Computed values

crystal	symmetry	theory	film k at 248 nm	film refractive index at 248 nm
Sr3Fe3TaSi2O14	P321	r2SCAN+U with the gap of HSE06, with independent particles	0.40	2.35